Simulation summary

Be3 P4 Zn3 [Pm, no. 6]
functional: r2SCAN, harmonic
high-to-low edge ratio of the lowest-lying vibrational band gap at the r2SCAN level (1 if no gap opens): 1
zero-point vibrational energy (ZPVE) from the r2SCAN meta-GGA: 50.2 meV per atom
harmonic vibrational entropy at 298 K from r2SCAN: 255 J/(mol K)